AgSTl (P4/nmm); r2SCAN+rVV10; cell volume V: 139.0 Å³; number of atoms in the cell: 6
perchloronaphthalene (P2₁/c); r2SCAN+D3(BJ); unit cell volume (Z = 2): 650.4 Å³